First-principles data

We ran EAM (force field) on MgPt5Al2 (space group I4/mmm) (remark: doubtful: it relaxed to a cell whose proportions differ from the given one's by over 8%) and found that its volume of the conventional unit cell (16 atoms) is 245.3 Å³. When monoclinic GaAlO$_3$ (space group Cm) is calculated with MACE-MPA-0 (machine-learned potential), the volume of the conventional unit cell (20 atoms) is 205.7 Å³. We ran GGA-PBE on YNbC2 (space group R-3m) and found that its volume of the conventional unit cell (hexagonal axes) is 158.4 Å³ and its number of formula units Z is 3. We ran MACE-MPA-0 (machine-learned potential) on orthorhombic La$_2$Pt$_3$Hg$_3$ (space group Amm2) and found that its volume of the conventional unit cell (Z = 2) is 379.3 Å³. When cubic Sc$_3$Ir (space group Pm$\bar{3}$m) is calculated with GGA-PBE, the volume of the conventional unit cell (4 atoms) is 78.68 Å³. When tetragonal LaAgInGa$_2$ (space group I$\bar{4}$m2) is calculated with r²SCAN, the volume of the conventional unit cell (10 atoms) is 218.9 Å³ and the volume per atom is 21.89 Å³. We ran r²SCAN on orthorhombic Ta$_2$MoSi$_6$ (space group C222) and found that its volume of the conventional unit cell (18 atoms) is 252.9 Å³. We ran PET-OMat-S (machine-learned potential) on orthorhombic AgCuIn$_2$Se$_4$ (space group Ama2) and found that its volume of the conventional unit cell is 872.0 Å³ and its number of formula units Z is 4. We ran HSE on orthorhombic Ag$_2$GeTe$_2$O (space group Cmc2$_1$) and found that its volume of the conventional unit cell is 646.6 Å³, its number of atoms in the cell is 24 and its volume per atom is 26.94 Å³. When tetragonal zinc selenide (space group P4$_2$/mnm) is calculated with PET-OMat-S (machine-learned potential), the volume of the conventional unit cell (8 atoms) is 199.0 Å³. When Eu3PI3 (space group Cc) is calculated with r2SCAN+rVV10, the volume of the conventional unit cell (Z = 4) is 931.0 Å³. When rhombohedral LiPd$_2$Cu$_2$ (space group R$\bar{3}$m) is calculated with r²SCAN, the volume of the conventional unit cell (hexagonal axes) is 384.3 Å³ and the number of atoms in the cell is 30.